First-principles data

compound, symmetry, functional, result
trigonal Pd2Pt4Cu3, P3m1, r²SCAN, electronic density of states N(EF) with SO coupling 0.88 per eV per atom
tetragonal Hf3CrPt12, P4/mmm, r²SCAN, electronic density of states N(EF) with SO coupling 0.53 per eV per atom; cohesive energy per atom with spin-orbit coupling (SOC) 6.13 eV per atom
tetragonal Y2Pt4In3Ge, P-4m2, r²SCAN, electronic density of states N(EF) with SO coupling 0.29 per eV per atom
monoclinic K2MnU2Se6, C2/m, r²SCAN+rVV10, electronic density of states N(EF) with SO coupling 0.24 per eV per atom
orthorhombic LaSc3Pt2, Pmc21, r²SCAN, electronic density of states N(EF) with SO coupling 0.61 per eV per atom; cohesive energy per atom with spin-orbit coupling (SOC) 5.35 eV per atom
HfRu4Zn2Ge, P4/mmm, r²SCAN, electronic density of states N(EF) with SO coupling 0.74 per eV per atom
cubic Mn2AuS4, Fd-3m, r²SCAN, electronic density of states N(EF) with SO coupling 0.45 per eV per atom
orthorhombic Ti5Ir, Cmmm, r²SCAN, electronic density of states N(EF) with SO coupling 0.84 per eV per atom; cohesive energy per atom with spin-orbit coupling (SOC) 5.30 eV per atom
In3Te, R-3m, r²SCAN+rVV10, electronic density of states N(EF) with SO coupling 0.38 per eV per atom
BaMgAu, P-62m, r²SCAN, electronic density of states N(EF) with SO coupling 0.73 per eV per atom
Ta5W3, P4/mmm, r²SCAN, electronic density of states N(EF) with SO coupling 0.87 per eV per atom; cohesive energy per atom with spin-orbit coupling (SOC) 7.63 eV per atom
Ba2Pt2Sn, Immm, r²SCAN, electronic density of states N(EF) with SO coupling 0.53 per eV per atom